H7Mg2NaRb2 [No. 139] / DFT-HSE06 / computed band gap: 4.2 eV
Cl6Cs2PbYb [No. 225] / DFT-HSE06 / computed band gap: 2.5 eV
KCo(HCO2)3 (potassium cobalt formate) [No. 182] / r2SCAN+U / average Bader charge of K: 0.90 e / average Bader charge of Co: 1.47 e / average Bader charge of H: 0.09 e / average Bader charge of C: 1.69 e / average Bader charge of O: -1.29 e
GeMg4O6 [No. 166] / DFT-HSE06 / ΔEf: -2.5 eV/atom
K2YInCl6 [R3] / r2SCAN+rVV10 / computed direct-gap volume deformation potential aV: 5.50 eV / bulk modulus B: 14.0 GPa
Sc4Zr [No. 87] / DFT-r2SCAN / imaginary part of the interband dielectric function at 0.5 eV: 71 / imaginary part of the interband dielectric function at 0.75 eV: 49 / imaginary part of the interband dielectric function at 1 eV: 34 / imaginary part of the interband dielectric function at 1.25 eV: 29 / imaginary part of the interband dielectric function at 1.5 eV: 22 / imaginary part of the interband dielectric function at 2 eV: 15
C10H10AgN3O5 [No. 2] / r2SCAN+rVV10 shifted to the HSE06 gap / refractive index in the long-wavelength limit: 1.78 / ε_inf: 3.18 / RI at 589 nm: 1.83 / long-wavelength Δn: 0.279 / Δn at 589 nm: 0.307 / Abbe's number: 23
PtS2 [P21/c] / r2SCAN+rVV10 / electron effective mass in a direction tilted 15 degrees from the c axis: 0.52 m_e / me* along b: 0.58 m_e / effective electron mass at 15° to the a* axis: 1.3 m_e
Bi4O7 [No. 2] / DFT-PBEsol / frequency of the lowest Γ-point optical mode (negative values denote imaginary frequencies): 44.77 cm^-1
Ti5NiIr4 [P4/mmm] / DFT-r2SCAN / unscreened plasma frequency: 4.58 eV / r.m.s. Fermi speed: 3.54 ×10⁵ m/s / figure of merit ρ0λ: 9.15 ×10⁻¹⁶ Ω m² / ωp,min: 4.55 eV / Drude plasma energy (maximum over directions): 4.60 eV / ρλ along the most favorable axis: 8.87 ×10⁻¹⁶ Ω m²
C16H6O10Ti2 [No. 98] / r2SCAN+rVV10 / me*: 7.30 m_e
BCTi2 [No. 63] / phonons alone in r2SCAN, at 300 K / electron λ_mfp (300 K, r2SCAN, any SOC correction applied): 7.5 nm / phonon contribution to the electrical resistivity at 300 K at the r2SCAN level, with any spin-orbit coupling (SOC) correction included: 20.93 μΩ-cm